Simulation summary

Crystal  Symmetry  Case  Functional  Result
Sc2Te3 (10-10)  R-3  thickness t = 8.1 Å  DFT-PBEsol  surface EA 4.62 eV
Ag2CdSnSe3S  Cm  vanadium at the Sn position  r²SCAN+rVV10 with HSE06 band edges  transition level ε(+1/0) measured from the VBM 0.27 eV; transition level ε(+1/0) measured down from the CBM 0.55 eV
C26H31NO3  P1  -  DFT-HSE06  calculated band-gap energy 5.25 eV
V4W5  C2/m  -  DFT-PBEsol  cell volume per atom 14.4 Å3/atom
Pnnm CuSe2(010) on I-42m Cu2ZnGeSe4(103)  -  -  r²SCAN+rVV10  closest atomic contact across the interface 2.34 Å; interface dipole potential step ΔV 0.22 eV
CoNi2Ir  Pmm2  -  r²SCAN + spin-orbit coupling  net spin magnetization 1.08 T
NiPd2Sb2  Ibam  -  DFT-HSE06  calculated band gap including spin-orbit coupling 0.00 eV
CsBiHgCl6  P312  -  r²SCAN+rVV10  E_above_hull 53 meV atom⁻¹; energy of cohesion 2.67 eV atom⁻¹; D_calc 3.93 g/cc; formation energy with SOC -1.294 eV atom⁻¹
Zr4V3CrGe4  C2/m  at 15 GPa  DFT-r2SCAN  longest Ge bond length in the first coordination shell 2.768 Å; relative volume change -7.698 %
InGaSSe  P63mc  -  vdW-DF  cell volume per atom 28.9 Å3/atom
Ti6Ru5Ir  Immm  -  DFT-r2SCAN  imaginary dielectric function ε2 (interband only) at 0.5 eV 32; imaginary dielectric function ε2 (interband only) at 0.75 eV 30; imaginary dielectric function ε2 (interband only) at 1 eV 22; imaginary dielectric function ε2 (interband only) at 1.25 eV 19; imaginary dielectric function ε2 (interband only) at 1.5 eV 21; imaginary dielectric function ε2 (interband only) at 2 eV 37
V0.75Fe1.25O3  R-3c  random alloy  r²SCAN+U  mixing enthalpy ΔH_mix 3.1 meV atom⁻¹; ΔH_mix/[x(1 − x)] 0.033 eV per shared site; D_calc 5.11 g/cc; excess volume over the linear Vegard interpolation between end members 0.0 %